First-principles data

[r²SCAN] U2Cs2O7 [#12], calculated at 300 K: frequency ω at which the normalized cumulative κ_L of 100 nm grains reaches 50% = 108 cm^-1, frequency ω at which the normalized cumulative κ_L of 100 nm grains reaches 90% = 538 cm^-1
[r2SCAN+rVV10] TeSe2 [#5]: Te 5s orbital occupancy per atom = 1.9, occupied Te 5s band centre relative to the VBM = -11.08 eV, Te 5p orbital occupancy per atom = 3.8, occupied Te 5p band centre relative to the VBM = -3.05 eV, Se 4p orbital occupancy per atom = 4.2, occupied Se 4p band centre relative to the VBM = -3.30 eV